Calculated properties

CuZr3 [P4/mmm, tetragonal], T = 300 K; r²SCAN; median mean free path of heat-carrying phonons 4.9 nm; median phonon group velocity (heat-carrying modes) 2.4 km s⁻¹; median lifetime of the phonons responsible for heat conduction 2.1 ps
NiZr6Te2 [P-62m, hexagonal]; r²SCAN; ħω_p (intraband, unscreened) 2.82 eV; lowest unscreened intraband plasma energy over electric-field directions 1.04 eV; energy of the lowest plasmon mode 17.76 eV; opaque-surface solar absorptance α_sol 44 %; VLT (10 nm film) 23 %; width of the hyperbolic frequency range 0.00 eV
NpZnF6 [Fm-3m, cubic]; r²SCAN; VB1–VB2 splitting in the spin channel of the VBM 0.00 eV; ΔE to VB top of opposite spin 2.18 eV
TaScB2 [Amm2, orthorhombic]; GGA-PBEsol; lowest Γ-point phonon frequency excluding acoustic modes (imaginary reported as negative) 251.5 cm-1; electron-phonon coupling constant λ 0.351; electronic MFP λe (T = 300 K) 5.989 nm
Tl3MnCl5 [I4/mcm]; r2SCAN + spin-orbit coupling; anisotropy constant K 0.023 MJ/m³; MCA energy 0.036 meV per magnetic atom
CaGeP2O8 [C2/c, monoclinic]; r²SCAN (remark: without LO-TO splitting); highest optical phonon frequency at Γ 1217 cm-1
AgInS2 [R-3m], interstitial Ag, in the growth that favours it most; r2SCAN with HSE06 band edges; E_form (EF at midgap) 0.32 eV
HfTi2Pt4Sb4 [I-42m], holes; HSE06 + spin-orbit coupling; S at carrier concentration 1e+18 cm⁻³ and T = 300 K 595 μV K⁻¹; S at carrier concentration 1e+19 cm⁻³ and T = 300 K 398 μV K⁻¹; S at carrier concentration 1e+20 cm⁻³ and T = 300 K 210 μV K⁻¹; S at carrier concentration 1e+21 cm⁻³ and T = 300 K 84 μV K⁻¹
In2Mg3Sc4 [P-3m1, trigonal]; r²SCAN; mean imaginary dielectric constant ε₂ due to interband transitions at wavelengths of 800 to 2500 nm 40
NbPt3 [I4/mmm]; HSE06; formation enthalpy -0.81 eV/atom
Bi2AcLi2Na [P-3m1, trigonal], T = 300 K; r2SCAN+rVV10; median mean free path of heat-carrying phonons 69 nm; median phonon group velocity (heat-carrying modes) 1.6 km s⁻¹; median lifetime of the phonons responsible for heat conduction 40 ps
yavapaiite-type SrGeP2O8 [C2/m, monoclinic]; HSE06; computed E_gap 6.55 eV